First-principles data

MgNb3Ru4 [Im-3m] by r2SCAN → unit cell volume (Z = 2) 246.6 Å³